First-principles data

r2SCAN+U run on Nb₂Fe₄O₉ (Cc) finished: net moment = 0.00 μB per formula unit
r2SCAN+U+rVV10 run on AgVI3 (R3c) finished: net moment = 3.0 μB per formula unit
PBE+U run on NiNaTeO₄ (Imma) finished: net moment = 0.00 μB per formula unit
DFT-r2SCAN run on Pt3Ag3In8Al4 (P4/mmm) finished: net moment = 0.00 μB per formula unit
HISS run on Co₄FeGe (C2/m) finished: net moment = 10.33 μB per formula unit
r2SCAN+U run on BaPb3Fe2Nb2O12 (Pmn21) finished: net moment = 0.00 μB per formula unit
r2SCAN+rVV10 run on DyNa₃Cl₆ (P2₁/c) (remark: 4f moments left out) finished: net moment = 0.00 μB per formula unit
DFT-HSE06 run on TlFeO₃ (R-3) (remark: not the ground state) finished: net moment = 2.97 μB per formula unit
DFT-r2SCAN run on Rb3K5S4 (P-43m) finished: net moment = 0.00 μB per formula unit
BLYP+U run on FeBa₂TeO₆ (I4/mmm) (remark: other calculations of this phase find no net moment) finished: net moment = 4.17 μB per formula unit
r2SCAN+rVV10 run on Sc₂VO₈As (I-4m2) finished: net moment = 0.00 μB per formula unit
DFT-r2SCAN run on W₃CrRb₂O₁₂ (C2/m) (remark: another spin order may be lower) finished: net moment = 2.00 μB per formula unit
r2SCAN+U run on MgNiFeRuO6 (R3) finished: net moment = 6.0 μB per formula unit
DFT-r2SCAN run on Co10SiGe (C2/m) (remark: another spin order may be lower) finished: net moment = 16.68 μB per formula unit
DFT-PBEsol run on Ni₇Fe₅ (Cmmm) (remark: another spin order may be lower) finished: net moment = 16.81 μB per formula unit
PBE+U run on CrMn3O8 (P63mc) finished: net moment = 11.00 μB per formula unit